Calculations on the Ir-Fe compound Ir₄Fe (space group No. 12) (at 8 GPa) with PBEsol+DMFT yield an electronic specific heat coefficient C_el/T of 26.050 mJ/(mol K²).

With PBEsol+DMFT, we obtain for LaCu₃O₄ (lanthanum copper oxide) (space group No. 223) (at 4 GPa) an electronic specific heat coefficient C_el/T of 10.848 mJ/(mol K²).